[r²SCAN+rVV10] VTcSe4 (Cm, No. 8): absolute value of the nuclear quadrupole coupling constant of technetium = 35.1 MHz, highest pure quadrupole resonance frequency of technetium = 5.49 MHz